MoAg$_4$ [I4/m] was studied in MACE-MPA-0 (machine-learned potential), where its volume of the conventional unit cell (Z = 2) equals 174.6 Å³.
NiAs-type BaO [P63/mmc] was studied in DFT (r2SCAN), where its unit cell volume equals 82.08 Å³ and its number of atoms in the cell equals 4.
CuTaCo$_2$ [P4/mmm] was studied in DFT-PBE, where its volume of the unit cell (Z = 1) equals 50.83 Å³ and its volume per atom equals 12.71 Å³.
Within CHGNet 0.3.0 (machine-learned potential), SrGeNb$_2$O$_8$ [C2/m] is found to have a volume of the conventional unit cell (Z = 2) of 378.4 Å³.
Cs$_4$CeTh$_3$S$_8$ [R$\bar{3}$m] was studied in r²SCAN+rVV10, where its conventional cell volume (hexagonal axes) equals 1457 Å³ and its number of formula units Z equals 3.
Within DFT-PBE, SnGe$_3$ [P6$_3$mc] is found to have a unit cell volume of 215.1 Å³ and a number of formula units Z of 2.
Within DFT-PBEsol, CdZn5STe3Se2 [Pm] is found to have a unit cell volume (Z = 1) of 303.6 Å³.
LaSi$_2$NbO$_8$ [I$\bar{4}$m2] was studied in TM, where its unit-cell volume (Z = 2) equals 285.8 Å³.